Calculated properties

| formula | symmetry | method | T_c (iso. Eliashberg, r2SCAN) [K] |
|---|---|---|---|
| Be2Al | P63/mmc | isotropic Eliashberg theory in r2SCAN | 6.9 |